Computed values

RhCo2Fe2 [R-3m, rhombohedral] | r²SCAN | net magnetic moment: 10.72 μB per formula unit
Ir2AgO6 [P-31m, trigonal] | r²SCAN | net magnetic moment: 0.00 μB per formula unit
In2Cd3Rh6Mn [Cmmm, orthorhombic] | r²SCAN (remark: another spin order may be lower) | net magnetic moment: 4.84 μB per formula unit
C12H32O22Yb2 [P-1] | r2SCAN+rVV10 | net magnetic moment: 1.00 μB per formula unit
Fe2Mg3O5 [P-1, triclinic] | r2SCAN+U | net magnetic moment: 0.00 μB per formula unit
ScAg3I6 [P31m, trigonal] | r²SCAN | net magnetic moment: 0.00 μB per formula unit
Co2Pt3Fe [Pmmm, orthorhombic] | GGA-PBE (remark: another spin order may be lower) | net magnetic moment: 7.86 μB per formula unit
CsSn15Te15I [P1] | r2SCAN+rVV10 | net magnetic moment: 0.00 μB per formula unit